r2SCAN meta-GGA gives Zr3TiSb4 (space group R3, no. 146) an EFG V_zz (Zr) of 2.80 ×10²¹ V/m², a η_Q(Zr) of 0.30, an abs(C_Q) for Zr of 11.9 MHz, a highest-frequency Zr NQR line of 3.52 MHz, an EFG V_zz (Ti) of 1.73 ×10²¹ V/m² and a η_Q(Ti) of 0.00. r2SCAN meta-GGA gives Y2FeCoSi2 (space group P-4m2, no. 115) a magnetic ordering (Curie) temperature of 352 K, a magnetic ordering temperature in the mean-field approximation of 637 K, a Weiss temperature of -1060 K and a magnon bandwidth W of 581 meV. r2SCAN with HSE06 band edges gives a Ta monovacancy (V_Ta) in barium cadmium tantalate (Ba3CdTa2O9) (space group P-3m1, no. 164) an emission FWHM at room temperature for hole capture in charge state -2 of 0.75 eV. r2SCAN meta-GGA gives CaRhAsO6 (space group P-31c) a relative change in magnetic moment per unit volumetric strain, (dM/M)/(dV/V) of 0.04 and a hydrostatic bulk modulus of 110 GPa.